First-principles data

| formula | space group | method | result |
|---|---|---|---|
| Ge$_4$Pt$_2$Rh | C2/m, #12 | r2SCAN | imaginary dielectric function ε$_2$ (interband only) at 0.5 eV 41; imaginary dielectric function ε$_2$ (interband only) at 0.75 eV 30; imaginary dielectric function ε$_2$ (interband only) at 1 eV 26; imaginary dielectric function ε$_2$ (interband only) at 1.25 eV 32; imaginary dielectric function ε$_2$ (interband only) at 1.5 eV 28; imaginary dielectric function ε$_2$ (interband only) at 2 eV 21 |
| S$_2$SnTe$_2$V | P3m1, #156 | rVV10 | elastic tensor component C$_{13}$ 16.34 GPa; elastic tensor component C$_{33}$ 38.14 GPa; elastic tensor component C$_{44}$ 9.96 GPa; largest atomic spin magnetic moment 1.237 μ_B; Hill-averaged Poisson ratio 0.298 |